intermetallic Fe₄Co₃PtNi₂ [Amm2], neutral Pt monovacancy, periodic cell with 50 atoms | GGA-PBEsol | electronic DOS in a window of about ±0.4 eV centered on the Fermi energy: 1.117 states/eV per atom | spin polarisation in the vicinity of the Fermi level: -32.33 % | total spin moment per cell: 83.5 μ_B | maximum site-projected spin moment: 2.748 μ_B
PtSSe [R3m], R3m order with 12% unlike pairs | HSE06+D3(BJ) | calculated bandgap energy: 0.89 eV
intermetallic Y₃ScCu₄ [P4/mmm] | r²SCAN | rigidity modulus: 38.7 GPa | elastic modulus (E): 99.8 GPa | Poisson ratio: 0.29 | crystal density: 5.94 g/cm³ | bulk modulus −V(∂P/∂V): 78.8 GPa | universal elastic anisotropy (A_U): 0.01
PbHgNpCl6 [P-31c] | r2SCAN+rVV10 | magnetic moment: 0.33 μ_B/atom
LaAsTe [Pnma] | r2SCAN+rVV10 | lanthanum electric field gradient (V_zz): -1.62 ×10²¹ V/m² | asymmetry parameter of the electric field gradient at La: 0.38 | magnitude of the La quadrupole coupling constant: 8.05 MHz | max. NQR freq. (La): 1.70 MHz | arsenic electric field gradient (V_zz): -30.2 ×10²¹ V/m² | asymmetry parameter of the electric field gradient at As: 0.38
calcium cadmium arsenide (CaCd₂As₂) [P3̄m1] | r2SCAN + SOC (remark: The undoped crystal's own electrons and holes change the coefficient by 10 μV/K or more up to 10¹⁸ per cm³ at 900 K, and the second set's often at heavier doping and lower temperature too. Those values hang on the gap, and on giving electrons and holes the same relaxation time. r2SCAN usually makes a gap too narrow. HSE06 gives these bands a gap of 0.87 eV) | undoped conductivity σ along lattice vector a divided by scattering time τ at 600 K: 0.0044 ×10¹⁸ per Ω m s | undoped conductivity σ along lattice vector a divided by scattering time τ at 900 K: 0.081 ×10¹⁸ per Ω m s | c-axis electrical conductivity per relaxation time σ/τ of the undoped material at 600 K: 0.0017 ×10¹⁸ per Ω m s | c-axis electrical conductivity per relaxation time σ/τ of the undoped material at 900 K: 0.029 ×10¹⁸ per Ω m s
KBa₇Bi₂SbTe₃ [P2₁/m] | HSE | calculated minimum direct band gap: 1.61 eV | calculated E_g (with SOC): 1.30 eV
ZnSnTeO₆ [P3̄1c] | r²SCAN | rate of change of the band gap with pressure: 43.5 meV/GPa | calculated bandgap volume deformation potential α_V: -8.30 eV | calculated dE_g^dir/d ln V: -8.30 eV | bulk modulus −V(∂P/∂V): 191 GPa